First-principles data

YPuO5 [C2/c] by r2SCAN -> nearest neighbours (Pu–O) 1.87 Å, nearest neighbours (Y–O) 2.24 Å
anti-Ruddlesden-Popper Ca4Sb2O, F atom occupying an O lattice site by HSE06 -> transition level above valence band (+1/0) 1.54 eV, transition level below conduction band (+1/0) 0.00 eV
Sr2Bi2O5(100) surface [Pnma], O-terminated, with Bi beneath, from the bulk band edges by HSE06 -> surface electron affinity 2.37 eV
CoHf2N2 [I4/mmm] by r2SCAN -> net moment 0.16 μB/atom
BiRuO4 [P21/c] by r2SCAN -> mean Bader basin volume (Bi) 16.8 Å³, mean Bader basin volume (Ru) 10.1 Å³, mean Bader basin volume (O) 12.2 Å³
Ba4AuI2Cl [P2/m] by r2SCAN+rVV10 -> mean Bader charge (Ba) 1.21 e, mean Bader charge (Au) -1.99 e, mean Bader charge (I) -0.94 e, mean Bader charge (Cl) -0.98 e
Fm-3m Al(111) on R3m InGaZnO4(11-20) by r2SCAN+rVV10 -> shortest distance across 1.80 Å, interface dipole 0.182 eV
GeSe2 [Ibam] by r2SCAN+SOC -> r2SCAN gap with the coupling 1.14 eV; vs experiment: GeSe2 (amorphous, glass): optical gap 2.24 eV (approximate)